Computed values

Formula & Symmetry & System & Theory & Remark & Energy of defect formation with the Fermi level at the gap centre [eV] \\
\hline
NaCuZrS3 & Cmcm & Na antisite on the Cu site, defect formation energy minimized over growth conditions & r²SCAN with HSE06 band edges & - & 2.09 \\
In2O(PO4) & P-1 & interstitial H atom, defect formation energy minimized over growth conditions & r²SCAN with HSE06 band edges & further charges may be stable & 0.74 \\
dilithium naphthalenedicarboxylate & P21/c & substitutional N on the O site, Wyckoff position 4e at (0.08, 0.04, 0.69), chemical potentials fixed by the host's decomposition products & r²SCAN+rVV10 with HSE06 band edges & - & 2.72 \\
dimagnesium tricarbide & Pnnm & substitutional P on the C site, 4g site at (0.21, 0.88, 0), under growth conditions most favorable to the defect & r²SCAN with HSE06 band edges & further charges may be stable & 2.61 \\
CdBeTe2 & I-42d & substitutional In on the Cd site, defect formation energy minimized over growth conditions & r²SCAN+rVV10 with HSE06 band edges & - & 0.67 \\
ordered Ga0.75Al0.25P & P-43m & substitutional C on the P site, defect formation energy minimized over growth conditions & r²SCAN with HSE06 band edges & - & 1.20 \\
AgScSe2 & P-3m1 & substitutional N on the Se site, defect formation energy minimized over growth conditions & r²SCAN with HSE06 band edges & - & 1.79 \\
K2ZrGe2O7 & C2/c & Ge antisite on the Zr site, defect formation energy minimized over growth conditions & r²SCAN with HSE06 band edges & further charges may be stable & 0.76 \\
CuAu-ordered Ga2AsP & P-4m2 & Mg on Ga's site, in the growth that favours it most & r²SCAN with HSE06 band edges & further charges may be stable & 0.31 \\
Ca3In2Si3O12 garnet & - & substitutional Li on the Ca site, defect formation energy minimized over growth conditions & r²SCAN with HSE06 band edges & further charges may be stable & 0.73 \\
Ba3Al3As5 & R-3c & substitutional Mg on the Al site, lattice site 18e (0.27, 0, 0.25), growth environment where the defect forms most readily & r²SCAN+rVV10 with HSE06 band edges & - & -0.05 \\
Cd5OS4 & I-4m2 & S interstitial, defect formation energy minimized over growth conditions & r²SCAN with HSE06 band edges & - & 1.56 \\